crystal  symmetry  functional  cell volume V (hexagonal axes) [Å³]  number of formula units Z
Li$_{2}$RhCdIn  R-3m  r²SCAN+rVV10  495.3  6